Computed values

Crystal & Symmetry & Functional & Mean net atomic charge of N from Bader analysis [e] & Mean net atomic charge of H from Bader analysis [e] & Mean net atomic charge of Co from Bader analysis [e] & Mean net atomic charge of C from Bader analysis [e] & Mean net atomic charge of O from Bader analysis [e] \\
\hline
C$_{28}$H$_{24}$Co$_2$N$_6$O$_{12}$ & #2 & r2SCAN+rVV10 & -1.31 & 0.28 & 1.32 & 0.47 & -1.24 \\